Within r2SCAN meta-GGA, BaFe4Sb12 (space group Im-3) is found to have a magnetic moment per formula unit of 0.00 μB.